Calculated properties

Rh5ZnGa4 [P4/mmm]
functional: DFT (r2SCAN)
EFG tensor eigenvalue Vzz for Zn: 0.72 ×10²¹ V/m²
quadrupole asymmetry parameter for zinc: 0.00
absolute value of the nuclear quadrupole coupling constant of zinc: 2.12 MHz
Zn NQR frequency ν_NQR (highest line): 0.635 MHz

Zr4TaC4 [I4/m]
functional: DFT (r2SCAN)
EFG tensor eigenvalue Vzz for Zr: 5.01 ×10²¹ V/m²
quadrupole asymmetry parameter for zirconium: 0.52
absolute value of the nuclear quadrupole coupling constant of zirconium: 21.3 MHz
Zr NQR frequency ν_NQR (highest line): 6.10 MHz
EFG tensor eigenvalue Vzz for Ta: 53.6 ×10²¹ V/m²
quadrupole asymmetry parameter for tantalum: 0.00

Sr₆AuSn₂ [P2₁/c, No. 14]
functional: DFT (r2SCAN)
EFG tensor eigenvalue Vzz for Sn: -8.57 ×10²¹ V/m²
quadrupole asymmetry parameter for tin: 0.43

Ca₃CdON₂ [P4/mmm, No. 123]
functional: DFT (r2SCAN)
EFG tensor eigenvalue Vzz for N: 6.37 ×10²¹ V/m²
quadrupole asymmetry parameter for nitrogen: 0.00
absolute value of the nuclear quadrupole coupling constant of nitrogen: 3.15 MHz
N NQR frequency ν_NQR (highest line): 2.36 MHz

Ca3ZnAl4O10 [Pca21]
functional: DFT (r2SCAN)
EFG tensor eigenvalue Vzz for Zn: 4.39 ×10²¹ V/m²
quadrupole asymmetry parameter for zinc: 0.84
absolute value of the nuclear quadrupole coupling constant of zinc: 13.0 MHz
Zn NQR frequency ν_NQR (highest line): 3.52 MHz

Nb₂Mn₃Co [R3̄m, No. 166]
functional: DFT (r2SCAN)
EFG tensor eigenvalue Vzz for Nb: -2.45 ×10²¹ V/m²
quadrupole asymmetry parameter for niobium: 0.23
absolute value of the nuclear quadrupole coupling constant of niobium: 19.0 MHz
Nb NQR frequency ν_NQR (highest line): 3.14 MHz
EFG tensor eigenvalue Vzz for Mn: -1.51 ×10²¹ V/m²
quadrupole asymmetry parameter for manganese: 0.52

TlCuMnS₃ [P2₁/m, No. 11]
functional: DFT (r2SCAN)
EFG tensor eigenvalue Vzz for Mn: -0.95 ×10²¹ V/m²
quadrupole asymmetry parameter for manganese: 0.55
absolute value of the nuclear quadrupole coupling constant of manganese: 7.60 MHz
Mn NQR frequency ν_NQR (highest line): 2.17 MHz

HfAu₂Zn₈ [Immm, No. 71]
functional: DFT (r2SCAN)
EFG tensor eigenvalue Vzz for Hf: -11.4 ×10²¹ V/m²
absolute value of the nuclear quadrupole coupling constant of hafnium: 932 MHz
Hf NQR frequency ν_NQR (highest line): 191 MHz

LaAgAl2Si [I4mm]
functional: DFT (r2SCAN)
EFG tensor eigenvalue Vzz for Al: 1.88 ×10²¹ V/m²
quadrupole asymmetry parameter for aluminum: 0.68
absolute value of the nuclear quadrupole coupling constant of aluminum: 6.67 MHz
Al NQR frequency ν_NQR (highest line): 1.86 MHz
EFG tensor eigenvalue Vzz for Si: -0.46 ×10²¹ V/m²
quadrupole asymmetry parameter for silicon: 0.00

C₁₄H₁₄Cu₂I₂N₄ [C2/c, No. 15]
functional: r²SCAN+rVV10
EFG tensor eigenvalue Vzz for I: 31.1 ×10²¹ V/m²
quadrupole asymmetry parameter for iodine: 0.42
absolute value of the nuclear quadrupole coupling constant of iodine: 518 MHz
I NQR frequency ν_NQR (highest line): 150 MHz

cesium magnesium trichloride [P6₃/mmc, No. 194]
functional: r²SCAN+rVV10
EFG tensor eigenvalue Vzz for Cs: 3.53 ×10²¹ V/m²
quadrupole asymmetry parameter for cesium: 0.00
absolute value of the nuclear quadrupole coupling constant of cesium: 0.293 MHz
Cs NQR frequency ν_NQR (highest line): 0.063 MHz
EFG tensor eigenvalue Vzz for Mg: -0.23 ×10²¹ V/m²
quadrupole asymmetry parameter for magnesium: 0.00

BaAl₁₁ [I4₁/amd, No. 141]
functional: DFT (r2SCAN)
EFG tensor eigenvalue Vzz for Ba: 1.45 ×10²¹ V/m²
quadrupole asymmetry parameter for barium: 0.00
absolute value of the nuclear quadrupole coupling constant of barium: 8.25 MHz
Ba NQR frequency ν_NQR (highest line): 4.12 MHz

BaPtRhO₆ [P312, No. 149]
functional: DFT (r2SCAN)
EFG tensor eigenvalue Vzz for O: -7.28 ×10²¹ V/m²
quadrupole asymmetry parameter for oxygen: 0.98
absolute value of the nuclear quadrupole coupling constant of oxygen: 4.51 MHz
O NQR frequency ν_NQR (highest line): 1.20 MHz

K₅Cd₃F₁₂ [P6̄2m, No. 189]
functional: DFT (r2SCAN)
EFG tensor eigenvalue Vzz for Cd: 6.71 ×10²¹ V/m²
quadrupole asymmetry parameter for cadmium: 0.39

Y₄Ni₂AlGe₄ [C2/m, No. 12]
functional: DFT (r2SCAN)
EFG tensor eigenvalue Vzz for Ni: -2.31 ×10²¹ V/m²
quadrupole asymmetry parameter for nickel: 0.42
absolute value of the nuclear quadrupole coupling constant of nickel: 9.03 MHz
Ni NQR frequency ν_NQR (highest line): 4.65 MHz
EFG tensor eigenvalue Vzz for Al: -1.57 ×10²¹ V/m²
quadrupole asymmetry parameter for aluminum: 0.62

Tl₂Np₂ZrSe₆ [C2/m, No. 12]
functional: r²SCAN+rVV10
EFG tensor eigenvalue Vzz for Tl: -5.80 ×10²¹ V/m²
quadrupole asymmetry parameter for thallium: 0.01
EFG tensor eigenvalue Vzz for Zr: -1.06 ×10²¹ V/m²
quadrupole asymmetry parameter for zirconium: 0.47
absolute value of the nuclear quadrupole coupling constant of zirconium: 4.51 MHz
Zr NQR frequency ν_NQR (highest line): 1.30 MHz

Na₆NiCl₈ [Fm3̄m, No. 225]
functional: r²SCAN+U
EFG tensor eigenvalue Vzz for Na: 0.37 ×10²¹ V/m²
quadrupole asymmetry parameter for sodium: 0.60
absolute value of the nuclear quadrupole coupling constant of sodium: 0.933 MHz
Na NQR frequency ν_NQR (highest line): 0.494 MHz
EFG tensor eigenvalue Vzz for Ni: 0.00 ×10²¹ V/m²

Ba3Ag4As4 [Immm]
functional: r²SCAN+rVV10
EFG tensor eigenvalue Vzz for Ag: 2.20 ×10²¹ V/m²
quadrupole asymmetry parameter for silver: 0.66

NaLi₂AgS₂ [Ibam, No. 72]
functional: DFT (r2SCAN)
EFG tensor eigenvalue Vzz for Na: -0.52 ×10²¹ V/m²
quadrupole asymmetry parameter for sodium: 0.07
absolute value of the nuclear quadrupole coupling constant of sodium: 1.31 MHz
Na NQR frequency ν_NQR (highest line): 0.654 MHz
EFG tensor eigenvalue Vzz for Li: -0.086 ×10²¹ V/m²
quadrupole asymmetry parameter for lithium: 0.34

ordered VW₀.₅Mo₁.₅ [Cmmm, No. 65]
functional: DFT (r2SCAN)
EFG tensor eigenvalue Vzz for V: 0.24 ×10²¹ V/m²
quadrupole asymmetry parameter for vanadium: 0.44
absolute value of the nuclear quadrupole coupling constant of vanadium: 0.306 MHz
V NQR frequency ν_NQR (highest line): 0.064 MHz
EFG tensor eigenvalue Vzz for W: -1.29 ×10²¹ V/m²
quadrupole asymmetry parameter for tungsten: 0.68

BaCu₂In₃ [P6/mmm, No. 191]
functional: DFT (r2SCAN)
EFG tensor eigenvalue Vzz for Ba: 6.96 ×10²¹ V/m²
quadrupole asymmetry parameter for barium: 0.00
absolute value of the nuclear quadrupole coupling constant of barium: 39.7 MHz
Ba NQR frequency ν_NQR (highest line): 19.9 MHz
EFG tensor eigenvalue Vzz for Cu: -0.67 ×10²¹ V/m²
quadrupole asymmetry parameter for copper: 0.00

CsTlVS3 [P-1]
functional: r²SCAN+rVV10
EFG tensor eigenvalue Vzz for V: 6.40 ×10²¹ V/m²
quadrupole asymmetry parameter for vanadium: 0.65
absolute value of the nuclear quadrupole coupling constant of vanadium: 8.04 MHz
V NQR frequency ν_NQR (highest line): 1.65 MHz

HfRh2 [Pnma]
functional: DFT (r2SCAN)
EFG tensor eigenvalue Vzz for Hf: 3.79 ×10²¹ V/m²
quadrupole asymmetry parameter for hafnium: 0.23
absolute value of the nuclear quadrupole coupling constant of hafnium: 309 MHz
Hf NQR frequency ν_NQR (highest line): 65.8 MHz

BaAl₂GeSi [P3m1, No. 156]
functional: DFT (r2SCAN)
EFG tensor eigenvalue Vzz for Ba: -6.01 ×10²¹ V/m²
quadrupole asymmetry parameter for barium: 0.00
absolute value of the nuclear quadrupole coupling constant of barium: 34.3 MHz
Ba NQR frequency ν_NQR (highest line): 17.2 MHz
EFG tensor eigenvalue Vzz for Ge: -0.29 ×10²¹ V/m²
quadrupole asymmetry parameter for germanium: 0.00